Computed values

compound & symmetry & system & method & remark & result \\
\hline
VScO$_2$Cl$_2$ & Pmm2, no. 25 & - & r2SCAN+U+rVV10 & - & formation enthalpy -2.7 eV atom⁻¹ \\
Pd$_5$BaGe$_3$ & Cmcm, no. 63 & - & r²SCAN & - & net magnetization 0.0 μ_B/atom \\
C14H13NO6Zn & P-1 & - & r2SCAN+rVV10 shifted to the HSE06 gap & - & RI (long-wavelength limit) 1.80; high-frequency dielectric constant 3.22; refractive index at 589 nm 1.85; long-wavelength Δn 0.416; Δn(589 nm) 0.486; reciprocal dispersive power 18 \\
SnCdAg$_2$Te$_4$ & I$\bar{4}$2m, no. 121 & F at an interstitial site (F$_\text{i}$) & a hydrogen-like model (on r2SCAN's band mass) & a hydrogen-like estimate & defect acceptor level above the valence band edge 0.04 eV; deepest defect transition level, from the nearer of the VBM and CBM 0.04 eV \\
In$_2$Ag$_3$Ba$_2$ & Cmcm, no. 63 & - & r²SCAN & - & abs. cross section per particle volume (small sphere in water, 400–700 nm) 19 μm²/μm³; abs. cross section per particle volume (small sphere in water, 700–1350 nm) 6.9 μm²/μm³ \\
LiGeSbF$_6$ & P3, no. 143 & - & r2SCAN+rVV10 & - & electric field gradient V$_{zz}$ at Li 0.01 ×10²¹ V/m²; asymmetry parameter of the electric field gradient at Li 0.00; magnitude of C$_Q$(Li) 0.0098 MHz; highest-frequency Li NQR line 0.0049 MHz; electric field gradient V$_{zz}$ at Ge -17.2 ×10²¹ V/m²; asymmetry parameter of the electric field gradient at Ge 0.00 \\
K$_2$S$_2$O$_5$ & P2$_1$/m, no. 11 & N atom occupying an O lattice site (N$_\text{O}$) (site 1 of 3), 1 in 20 & r²SCAN & - & total spin magnetic moment of the cell 1 μB; largest single-site spin moment (m$_{max}$) 0.131 μB \\
A-site-ordered perovskite Fe$_4$Cu$_3$YO$_{12}$ & - & (100) surface plane, terminated by a half-occupied layer of Fe over 2 O, from the bulk band edges & r2SCAN+U & - & VBM depth below vacuum 6.6 eV \\
Rb3Dy2TmO6 & C2/m & - & r²SCAN & - & effective mass of electrons 0.58 m_e \\
Im-3m Mo(110) on I41md TaAs(101) & - & - & r2SCAN+rVV10 & - & W$_{sep}$ 4.44 J/m^2; smallest cross-interface atomic separation 2.49 angstrom; ΔΦ (film relative to the substrate) 0.05 eV \\
GaAu$_3$Sc$_4$ & R$\bar{3}$m, no. 166 & - & r²SCAN & - & imaginary part of the dielectric constant due to interband transitions at 0.5 eV 72; imaginary part of the dielectric constant due to interband transitions at 0.75 eV 26; imaginary part of the dielectric constant due to interband transitions at 1 eV 14; imaginary part of the dielectric constant due to interband transitions at 1.25 eV 11; imaginary part of the dielectric constant due to interband transitions at 1.5 eV 10; imaginary part of the dielectric constant due to interband transitions at 2 eV 11 \\
YTaN2 & Pnma & (111) surface, ending in N over Y, Ta, N, YTa and 4 N & r²SCAN & - & azimuthally averaged tensile surface stress 1.5 N/m \\
Na5Mo2O8(OH)·H2O & P21/m & - & r²SCAN & - & E$_{ST}$ (hole) 1.53 eV; hole polaron level above the VBM 3.45 eV; depth of the self-trapped hole level on O 3.45 eV \\
rock-salt MgS & - & Mg vacancy migration, 2- charge state & CCSD(T) embedded in RPA+ & not checked against measurements & activation energy for one nearest-neighbor hop (3.68 Å) 1.21 eV \\
PaSc$_3$Rb$_3$Te$_8$ & R$\bar{3}$m, no. 166 & - & r2SCAN+rVV10 & - & volume 36 Å³/atom \\
Al$_4$CuMn$_3$ & P4/mmm, no. 123 & - & PBEsol+DMFT & - & max. long-lived d moment (PM state) 2.262 μB; instantaneous d-shell moment (maximum over sites) 2.761 μB \\
SnSb$_4$As$_3$ & R3m, no. 160 & - & r2SCAN, from the Fermi surface & - & average Drude plasma frequency 3.27 eV \\
film of LaGa$_2$ (0001) on ferroelectric orthorhombic ZrO$_2$ (100) & - & - & r2SCAN+rVV10 & this method failed a lab check: work of separation & W$_{sep}$ 1.84 J/m^2 \\
SrZrP$_2$O$_8$ & C2/m, no. 12 & - & HSE06 & - & theoretical band gap 5.9 eV \\
AgBr & - & (110)-cut slab, about 14 Å thick, with Cs for the outermost Ag & HSEsol & - & workfunction 7.1 eV \\
NbVMo & P3m1 & - & PBEsol & - & lowest zone-center optical phonon frequency (negative if imaginary) 194.9 cm-1; phonon-limited basal-plane resistivity at 300 K 11.89 μΩ·cm; phonon contribution to the c-axis resistivity at 300 K 11.95 μΩ·cm; electron-phonon coupling strength λ 0.527; electron mean free path at 300 K 5.442 nm \\
Rh$_3$Co & Pm$\bar{3}$m, no. 221 & - & r²SCAN & - & normalized volume derivative of the magnetic moment, (V/M)(dM/dV) 0.79; bulk modulus B 249 GPa \\
GaAs (110)/OsAs$_2$ (010) interface & - & - & r2SCAN+rVV10 with HSE06 band edges & - & E$_v$(film) - E$_v$(substrate) 0.641 eV; E$_c$(film) - E$_c$(substrate) 0.693 eV \\
Ca2Ti2O5Se2 & C2/m & - & r²SCAN & - & stiffness coefficient c$_{44}$ 27.0 GPa; stiffness coefficient c$_{55}$ 23.5 GPa; stiffness coefficient c$_{66}$ 55.0 GPa; stiffness coefficient c$_{15}$ -7.0 GPa; stiffness coefficient c$_{25}$ -1.1 GPa; stiffness coefficient c$_{35}$ -21.2 GPa \\
Rh (111) deposited on rutile-type SiO$_2$ (110) & - & - & r2SCAN+rVV10 & this method failed a lab check: a work of adhesion's change between two substrates & W$_{sep}$ 1.15 J/m^2; effective work of adhesion min(W$_{sep}$, 2γ_metal) 1.15 J/m^2; contact angle θ 125 deg \\
Ta$_2$Te$_3$S & P$\bar{3}$m1, no. 164 & - & r2SCAN+rVV10 & - & formation enthalpy -0.6 eV atom⁻¹ \\
AlIn$_6$P$_6$As & R3m, no. 160 & neutral In vacancy (V$_\text{In}$) (site 4 of 6), 42-atom cell, from the pure elements & PBEsol & doubtful: it relaxed to a cell whose proportions differ from the given one's by over 8% & defect formation enthalpy ΔH$_f$ 4.1 eV \\
FeRhIrPd & P4mm & - & r²SCAN & - & orbital-resolved DOS at E$_F$ for Fe 3d (eV⁻¹ per Fe atom) 0.71; orbital-resolved DOS at E$_F$ for Rh 4d (eV⁻¹ per Rh atom) 1.44; orbital-resolved DOS at E$_F$ for Ir 5d (eV⁻¹ per Ir atom) 0.92; orbital-resolved DOS at E$_F$ for Pd 4d (eV⁻¹ per Pd atom) 0.64 \\
AlInMnTe$_4$ & I$\bar{4}$, no. 82 & at 600 K & r2SCAN+rVV10 & - & 50% thermal conductivity accumulation frequency 27 cm-1; 90% thermal conductivity accumulation frequency 54 cm-1 \\
Fm-3m Co(111) on Fm-3m Rb2Se(111) & - & - & r2SCAN+rVV10 & this method failed a lab check: work of separation & W$_{sep}$ 0.41 J/m^2 \\
Pt$_2$Ta$_2$HfS$_{10}$ & C2/m, no. 12 & - & r2SCAN+D3(BJ) & - & volume 20 Å³/atom \\
Sn$_6$ThCe & P4/mmm, no. 123 & - & r²SCAN & - & orbital-resolved DOS at E$_F$ for Ce 5d (eV⁻¹ per Ce atom) 0.41; orbital-resolved DOS at E$_F$ for Ce 4f (eV⁻¹ per Ce atom) 1.54; orbital-resolved DOS at E$_F$ for Th 6d (eV⁻¹ per Th atom) 0.41; orbital-resolved DOS at E$_F$ for Th 5f (eV⁻¹ per Th atom) 0.53; orbital-resolved DOS at E$_F$ for Sn 5s (eV⁻¹ per Sn atom) 0.065; orbital-resolved DOS at E$_F$ for Sn 5p (eV⁻¹ per Sn atom) 0.38 \\